According to r2SCAN+rVV10, CsCuTcBr6 (P312) has a nearest neighbours (Tc–Br) of 2.52 Å, a nearest neighbours (Cu–Br) of 2.62 Å and a nearest neighbours (Cs–Br) of 3.56 Å.

At the r2SCAN+rVV10 level, LaPu2I6 (C2/m) shows a nearest neighbours (Pu–I) of 3.15 Å and a nearest neighbours (La–I) of 3.20 Å.

At the r2SCAN meta-GGA level, Ca2CuAl2 (Immm) shows a nearest neighbours (Cu–Al) of 2.55 Å and a nearest neighbours (Ca–Al) of 3.20 Å.

At the r2SCAN meta-GGA level, Ag3Zn4 (I4/mmm) shows a nearest neighbours (Zn–Zn) of 2.64 Å and a nearest neighbours (Ag–Zn) of 2.75 Å.